Crystal, Space group, System, Method, Remark, Result
Y5ScN6, C2/m, "neutral Sc vacancy, Sc-rich", r2SCAN, -, unrelaxed formation energy E_f 11.32 eV
In2S3, C2/c, -, r2SCAN, -, lowest optical-branch frequency at the BZ center (negative for an imaginary mode) 27.57 cm^-1
RaCuTe₂O₇, "Ama2, No. 40", -, r2SCAN+U, -, magnitude of the spin contribution to the copper magnetic moment in the presence of SOC 0.71 μB
La₂Zn₄In₃Ga, "P4̄m2, No. 115", -, r2SCAN, -, ρλ figure of merit along the worst transport axis 22.9 ×10⁻¹⁶ Ω m²
Cr₂VO₅, "P2/c, No. 13", -, r2SCAN+U, the magnetic order is undecided, largest local moment 2.46 μB; E(lowest non-FM order) − E(FM) 0.0 meV per magnetic atom
HfTa₃C₂, "P6₃/mmc, No. 194", "neutral missing carbon atom (v_C), 48-atom simulation cell", r2SCAN, -, DOS within ~0.4 eV of EF 0.577 states/eV per atom
Y₂CuGe₄O₁₂, "P1̄, No. 2", -, r2SCAN and HSE06, -, ion-clamped dielectric constant 3.22; ε0 − ε∞ 5.04; RI 1.79; birefringence 0.071; below-gap reflectance 0.081; electronic dipole polarizability 25.5 Å³ per formula unit
amorphous Si64Ca23Zr13 oxynitride with 44% N, -, -, r2SCAN+rVV10, a learned potential made the glass, high-frequency dielectric constant 3.59; ε(0) 11.5